Calculated properties

At the r2SCAN+rVV10 level, Cs3Ru2OCl10 in I4/mmm shows a states at the Fermi level of 0.48 per eV per atom. According to HSE06, Ti4AuInC2 in P-6m2 (remark: doubtful: the average over energy may be far from the value at the Fermi level itself, and can even change the other way) has a density of states within about 0.2 eV of the Fermi level of 0.540 states/eV per atom. According to r2SCAN+rVV10, SbPF6 in Pm has a shear modulus of 6.8 GPa, a Young's modulus of 17.8 GPa, a Poisson ratio of 0.31, a density of 3.42 g/cm³, a hydrostatic bulk modulus of 13.6 GPa and a universal anisotropy index of 13. According to optB88-vdW, Ba2HFCl2 in P-4m2 has an elastic constant C33 of 62.81 GPa, an elastic constant C44 of 18.61 GPa, a Poisson's ratio (Hill average) of 0.303, a longitudinal speed of sound in a polycrystal of 4.068 km/s, a transverse speed of sound in a polycrystal of 2.162 km/s and an elastic Debye temperature of 251.8 K. According to r2SCAN, ZnAl3 in Pm-3m has a net magnetic moment of 0.00 μB/atom. At the r2SCAN+U level, Sc3CrO6 in R-3 shows a shear modulus of 87.1 GPa, a Young's modulus of 227 GPa, a Poisson ratio of 0.30, a density of 4.14 g/cm³, a hydrostatic bulk modulus of 191 GPa and a universal anisotropy index of 0.22. According to r2SCAN+rVV10, Sr4CeTh3P8 in R-3m has an energy above hull of 1 meV/atom, a cohesive energy of 5.32 eV/atom, a density of 5.47 g/cm³ and a formation energy with spin-orbit coupling of -1.597 eV/atom. According to r2SCAN with HSE06 band edges, C on O's site in ZrO2 in Pca21 (site 4a at 0.13 0.43 0.36, in the growth that favours it most) (remark: further charges may be stable) has a formation energy with Fermi level at valence band top (charge +4) of -6.62 eV, a formation energy with Fermi level at valence band top (charge +3) of -4.20 eV, a formation energy with Fermi level at valence band top (charge +2) of -1.55 eV, a formation energy with Fermi level at valence band top (charge +1) of 1.40 eV, a formation energy with Fermi level at valence band top (charge 0) of 4.38 eV and a formation energy with Fermi level at valence band top (charge -1) of 7.33 eV.